- SnMnNiSe$_3$ (space group P2$_1$/m): r²SCAN+rVV10 magnetization 0.33 T, spin polarization of the density of states at the Fermi level 38 %
- Ba$_6$PN$_2$ (space group C2/m): r²SCAN+rVV10 average QTAIM atomic volume of Ba 45.3 Å^3, average QTAIM atomic volume of P 39.7 Å^3, average QTAIM atomic volume of N 21.2 Å^3